Calculated properties

BiNbO2 (R-3m) / PBEsol / volume of the conventional unit cell (hexagonal axes) 213.0 Å³ / number of formula units Z 3
Ni-Bi compound Ni3Bi (Fmmm) / PBEsol / volume of the conventional unit cell (Z = 4) 214.1 Å³ / volume per atom 13.38 Å³
SbNO (I2_12_12_1) / PET-OMat-S (machine-learned potential) / volume of the conventional unit cell 247.0 Å³ / number of formula units Z 4
Y3AsS3 (R3c) / r2SCAN / volume of the conventional unit cell (hexagonal axes, Z = 6) 905.9 Å³
Sc3FeC4 (scandium iron carbide) (Immm) / MACE-MPA-0 (machine-learned potential) / volume of the conventional unit cell (16 atoms) 177.7 Å³ / volume per atom 11.10 Å³
Co-Ni-Ga compound CoNiGa3 (P3m1) / r2SCAN / volume of the conventional unit cell 67.35 Å³ / number of formula units Z 1
NaP3O8 (C2/m) / MACE-MPA-0 (machine-learned potential) / volume of the conventional unit cell (24 atoms) 288.4 Å³ / volume per atom 12.02 Å³
Sb4S3Te3 (Cm) / PBE+D3(BJ) / volume of the conventional unit cell (20 atoms) 552.7 Å³